First-principles data

Lu2Cu2SrPbS6 in Amm2, -0.75% uniaxial strain along [100] / MACE-MPA-0 (machine-learned potential) / volume: 21.1 Å³ per atom
CaCu2ZnAl in Imm2 / r²SCAN / resistivity times mean free path along worst axis: 12.0 ×10⁻¹⁶ Ω m²
HfPt5 in Cmmm / r²SCAN / plasma frequency: 4.65 eV / rms Fermi velocity: 4.57 ×10⁵ m/s / resistivity times mean free path: 11.4 ×10⁻¹⁶ Ω m² / lowest plasma frequency: 3.95 eV / highest plasma frequency: 5.09 eV / resistivity times mean free path along best axis: 9.48 ×10⁻¹⁶ Ω m²
Y2Mo4O15 in P21/c, Mo on Y's site / r2SCAN with HSE06 band edges (remark: further charges may be stable) / emission width at 300 K (electron capture at charge +2): 0.59 eV
ZrTiSe4Br4 in C2 / rVV10 / hole mass (harmonic mean over directions): 1.615 m_e / shear modulus (Hill average): 13.57 GPa / Young's modulus (Hill average): 34.69 GPa / Poisson's ratio (Hill average): 0.278
CaGa2Sb2O7 in R32 / r²SCAN / vibrational free energy (50 K): 62 meV/atom / vibrational free energy (100 K): 59 meV/atom / vibrational free energy (200 K): 46 meV/atom / vibrational free energy (298 K): 26 meV/atom / vibrational free energy (600 K): -74 meV/atom / vibrational free energy (1000 K): -262 meV/atom
(02-21) ordered Ge0.5Si0.5 surface in R-3m / r²SCAN / surface energy: 1.35 J/m²
Na3Tl2InI6 in C2/m / r2SCAN+rVV10 / energy of formation: -1.04 eV per atom
Ra2LaTaO6 in C2/m / r²SCAN / field gradient Vzz (Ta): 0.61 ×10²¹ V/m² / field gradient's asymmetry (Ta): 0.81 / quadrupole coupling size (Ta): 47.1 MHz / highest NQR line (Ta): 9.37 MHz
amorphous Si53Ge32Ca15 oxide / r²SCAN (remark: a learned potential made the glass) / static dielectric constant: 5.727
(301) Ag2PdF4 surface in I4/mmm, outermost layer AgF2, subsurface Pd / r²SCAN / filled surface states above valence top: 0.42 eV / tensile surface stress averaged over directions: 0.2 N/m
Sr5(PO4)3F in P63/m, holes / r2SCAN+SOC (remark: The holes are so heavy that they may hop rather than move in bands, which the calculation assumes) / Seebeck coefficient at 600 K (doping 1e+18 per cm³): 813 μV/K / Seebeck coefficient at 600 K (doping 1e+19 per cm³): 614 μV/K / Seebeck coefficient at 600 K (doping 1e+20 per cm³): 416 μV/K / Seebeck coefficient at 600 K (doping 1e+21 per cm³): 218 μV/K